Calculated properties

## orthorhombic Cu3Se2TaTe2 (Cmm2)
AMSET without the carriers' screening of phonons (r²SCAN's bands fitted to HSE06's, with spin-orbit coupling) results
mobility of holes at 600 K by AMSET: 274 cm²/(V s)
peak power factor with holes at 600 K by AMSET: 22.1 μW/(cm K²)
Seebeck coefficient with 10¹⁹ holes per cm³ at 600 K by AMSET: 312 μV/K
peak figure of merit with holes at 600 K for an assumed lattice: 0.94
mobility of holes at 600 K by AMSET along the second-best axis: 235 cm²/(V s)
rate at which polar phonons scatter holes in the pure crystal at 600 K: 11.1 per ps